First-principles data

cubic Mo3Ga(100)/triclinic CaGe2O5(100) stack by r2SCAN+rVV10 (remark: this method failed a lab check: work of separation) -> separation work 2.32 J/m²